Calculated properties

1. TaNb2W5 (I4/mmm): r²SCAN bare intraband plasma frequency ħω_p 7.27 eV, minimum principal-axis bare plasma energy ħω_p,min 6.99 eV, lowest plasmon energy ħω_pl 15.02 eV, plasmonic quality factor −ε_1/ε_2 at 633 nm 0.27, solar absorptivity of the opaque material 35 %, visible transmittance T_vis at a film thickness of 10 nm 22 %
2. YMgAu4Al2 (R-3m, No. 166): r²SCAN spectral extent of optical hyperbolicity 0.00 eV, ⟨ε_2^inter⟩ (800–2500 nm) 48
3. SrHfO3(001)/CuGaSe2(110): r²SCAN+rVV10 with HSE06 band edges VBM of SrHfO3 relative to CuGaSe2 -3.01 eV, CBM of SrHfO3 relative to CuGaSe2 1.37 eV
4. AgAl4 (R-3m, No. 166): vdW-DF3-opt2 DOS within ~0.2 eV of E_F 0.321 states/eV per atom
5. LaIrAsO (P4/nmm, No. 129): r²SCAN reflectance at 450 nm 38 %, reflectance at 550 nm 39 %, reflectance at 633 nm 31 %, reflectance at 650 nm 30 %
6. La6AgIn5 (Cmmm, No. 65): r²SCAN colour parameter L* 80, redness (a*) -4, yellowness (b*) 2, C* 5
7. La2Sc2Ga2O (I4/mmm, No. 139): r²SCAN per-atom electron population of the occupied La(5d) states 2.0, band center ε_5d − E_F of occupied La states -1.83 eV, per-atom electron population of the occupied La(4f) states 0.1, band center ε_4f − E_F of occupied La states -1.37 eV, per-atom electron population of the occupied Sc(3d) states 1.6, band center ε_3d − E_F of occupied Sc states -2.35 eV
8. ZnWO4 (P2/c, No. 13), Ga_{W} center, 25% Ga: r²SCAN calculated maximum gap around the Fermi energy 2.216 eV, calculated energy gap between occupied and unoccupied states 0.000 eV
9. YRuZn (Pnma, No. 62): r²SCAN spectral extent of optical hyperbolicity 0.00 eV, ⟨ε_2^inter⟩ (800–2500 nm) 47
10. tetragonal WSi2 (I4/mmm, No. 139), dilute Fe impurity: r²SCAN (remark: it replaces W; with a chemical potential of -0.94 eV for the replaced atom) impurity solution energy relative to its pure element 0.35 eV
11. InGaSb2(001) [zincblende (100)]/CaS(100) stack: r²SCAN+rVV10 work of separation W_sep 0.42 J m⁻², smallest cross-interface atomic separation 2.46 Å, interface dipole potential step ΔV 1.31 eV
12. MgNb4Pt5 (P4/mmm, No. 123): r²SCAN real part ε_1 of the complex permittivity for 633 nm light -9.4, imaginary part of the dielectric function at 633 nm 29